Formula, Symmetry, Case, Theory, Remark, Result, measured
RbCrSn2Cl8, P-1, -, r2SCAN+U+rVV10, -, magnetization M 0.00 Bohr magnetons per atom, -
C4O2S4, P21/c, interstitial Li, the study of a defect in DD-RSH-CAM (with r2SCAN+rVV10's lattice and size correction), -, EC − ED (DD-RSH-CAM) 1.56 eV; acceptor charge transition level (CTL) of the defect above EV in DD-RSH-CAM 3.29 eV; depth of the deepest CTL from the closest band edge (DD-RSH-CAM functional) 1.56 eV, -
amorphous Ti25.3Hf6.5Ba2.4O65.9, -, -, r2SCAN+rVV10, a learned potential made the glass; this method failed its lab check; its conductivities tend to be low, vibrational thermal conductivity at 600 K in the Allen–Feldman model 1.16 W/m·K, -
ScTaIr2Sb2, Pmn2_1, valence-band holes, r2SCAN + spin-orbit coupling, "The undoped crystal's own electrons and holes change the coefficient by 10 μV/K or more up to 10¹⁹ per cm³ at 900 K, and the second set's often at heavier doping and lower temperature too. Those values hang on the gap, and on giving electrons and holes the same relaxation time. HSE06 gives these bands a gap of 1.12 eV", peak τ-scaled power factor σS²/τ at 300 K 6.0 ×10¹⁰ W/(m K² s); peak τ-scaled power factor σS²/τ at 600 K 12 ×10¹⁰ W/(m K² s); peak τ-scaled power factor σS²/τ at 900 K 18 ×10¹⁰ W/(m K² s), -
Mn3OF5, C2/m, -, hybrid DFT (HSE06), -, calculated band gap in one spin channel 6.41 eV, -
AlB2-type YSi2, -, +1.2% strain applied along the [1-100] axis, HISS, -, calculated bandgap energy 0.00 eV, "unstrained YSi2 (phase not stated): band gap 0 eV (metallic, no gap)"
amorphous In20.8Sn9.3Zn5.4Si3.1O61.4, -, -, r2SCAN+rVV10, a learned potential made the glass; this method failed its lab check; its conductivities tend to be low, vibrational thermal conductivity at 600 K in the Allen–Feldman model 0.823 W/m·K, -
Na6Fe2(CO3)4(SO4), Fddd, -, r2SCAN+U, -, maximum spin moment within an atomic sphere 3.48 μ_B; average spin splitting within 1 eV below the valence band maximum 0.021 eV; average spin splitting in the lowest 1 eV of unoccupied states 0.016 eV; energy of the most stable non-altermagnetic spin configuration with respect to the most stable altermagnetic one 0.2 meV per magnetic atom, -
ordered YSc0.5In0.5N2, Cmmm, -, DFT (r2SCAN), doubtful, static relative permittivity 92.5, -
BiTeF, R3m, -, r2SCAN+rVV10, -, ΔEf -1.22 eV per atom, -
FeRh4Cu, P4/mmm, -, DFT (r2SCAN), -, "ωp 4.13 eV; r.m.s. Fermi speed 2.55 ×10⁵ m/s; electrical resistivity times electron MFP 8.22 ×10⁻¹⁶ Ω m²; ωp,min 3.31 eV; ωp,max 4.49 eV; product of resistivity and electron mean free path along the most favourable axis 7.36 ×10⁻¹⁶ Ω m²", -
Mg2Zn2STe3, R3m, -, DFT (r2SCAN), -, directional harmonic mean hole mass ⟨1/mh*⟩⁻¹ 0.375 m_e, -
Mg6Pd2Sn, Immm, -, DFT (r2SCAN), -, imaginary dielectric function ε2 (interband only) at 0.5 eV 115; imaginary dielectric function ε2 (interband only) at 0.75 eV 72; imaginary dielectric function ε2 (interband only) at 1 eV 51; imaginary dielectric function ε2 (interband only) at 1.25 eV 39; imaginary dielectric function ε2 (interband only) at 1.5 eV 29; imaginary dielectric function ε2 (interband only) at 2 eV 17, -
Ge31Si, P3m1, -, hybrid DFT (HSE06), -, calculated direct gap Eg^dir 0.71 eV, -
hexagonal TaSi2, -, -, DFT (r2SCAN), -, phonon contribution to the Helmholtz free energy (T = 50 K) 48 meV per atom; phonon contribution to the Helmholtz free energy (T = 100 K) 47 meV per atom; phonon contribution to the Helmholtz free energy (T = 200 K) 37 meV per atom; phonon contribution to the Helmholtz free energy (T = 298 K) 17 meV per atom; phonon contribution to the Helmholtz free energy (T = 600 K) -83 meV per atom; phonon contribution to the Helmholtz free energy (T = 1000 K) -273 meV per atom, -
BaNiRuAs2, I-4m2, -, DFT (r2SCAN), -, unscreened intraband plasma energy 3.74 eV; smallest principal value of unscreened ħω_p 2.96 eV; lowest-energy plasmon 13.04 eV; −Re(ε)/Im(ε) at a wavelength of 633 nm 0.05; solar absorptance at zero transmittance 52 %; visible light transmittance of a 10 nm film 42 %, -